DFT results

At the r2SCAN meta-GGA level, LaNi2P2 [I4/mmm, No. 139] shows an average interband contribution to Im(ε) in the 800–2500 nm range of 32.
According to r2SCAN+SOC, holes in Nb3PbS6 [P63/mcm, No. 193] (remark: The undoped crystal's own electrons and holes change the coefficient by 10 μV/K or more up to 10²¹ per cm³ at 300 K, up to 10²¹ at 600 K and up to 10²¹ at 900 K, and the second set's often at heavier doping and lower temperature too. Those values hang on the overlap, and on giving electrons and holes the same relaxation time. r2SCAN can close a real gap. HSE06 gives these bands no gap) has a thermopower S with 1e+18 carriers/cm³ at 300 K of 15 μV/K, a thermopower S with 1e+19 carriers/cm³ at 300 K of 14 μV/K, a thermopower S with 1e+20 carriers/cm³ at 300 K of 14 μV/K and a thermopower S with 1e+21 carriers/cm³ at 300 K of 11 μV/K.
According to r2SCAN meta-GGA, the (10-11) surface of Mg6Al7 [R-3m] has a WF of 3.7 eV.
At the r2SCAN meta-GGA level, CaAu2Si2 [I4/mmm] shows a formation energy from the elements of -0.5 eV per atom.
At the r2SCAN+rVV10 level, Cl8Na3Pu2 [C2/m, No. 12] shows a Na–Cl nearest-neighbor distance of 2.69 Å and a Pu–Cl nearest-neighbor distance of 2.75 Å.
According to r2SCAN+U, AtCuO6Sr2 [I4/m, No. 87] has a g(EF) of 0.028 per eV per atom.
According to r2SCAN meta-GGA, a (100)-oriented surface of Ba2Ca2H5RbS4Sr2 [Ccce, No. 68] has a specific surface energy of 0.4 J m⁻².
According to GGA-PBEsol, Ge3Sn6C [R3m] (at 1.5 GPa) has a density of states within about 0.2 eV of the Fermi energy of 0.152 states/eV per atom.
According to r2SCAN meta-GGA, alpha-PbO2-type GeO2 [Pbcn] (at 600 K) has a median free path of the heat carriers of 23 nm, a median speed of heat-carrying phonons of 4.3 km/s and a median phonon scattering time for heat-carrying modes of 5.0 ps.
According to r2SCAN with HSE06 band edges, interstitial Bi in Bi10Mo3O24 [C2] (in the growth that favours it most) (remark: further charges may be stable) has an energy of formation for net charge +5 with the electron chemical potential at the VBM of -4.98 eV, an energy of formation for net charge +4 with the electron chemical potential at the VBM of -4.40 eV, an energy of formation for net charge +3 with the electron chemical potential at the VBM of -3.94 eV, an energy of formation for net charge +2 with the electron chemical potential at the VBM of -1.38 eV, an energy of formation for net charge +1 with the electron chemical potential at the VBM of 0.77 eV and an energy of formation for net charge 0 with the electron chemical potential at the VBM of 3.76 eV.
According to r2SCAN+rVV10, Br6CsLaRb2 [P21/c, No. 14] has a formation energy from the elements of -2.1 eV per atom.
According to r2SCAN+rVV10 with HSE06 band edges, Pnma LaYO3(100) on P-4m2 AlGaAs2(001) [zincblende (100)] has a valence band offset Ev(LaYO3) − Ev(AlGaAs2) of -3.07 eV.